DFT results

crystal  space group  method  energy above the convex hull [meV/atom]  cohesive energy E_c [eV atom⁻¹]  mass density [g/cm^3]
Ca2BrCl3  C2/m  r2SCAN+rVV10  23  4.30  2.61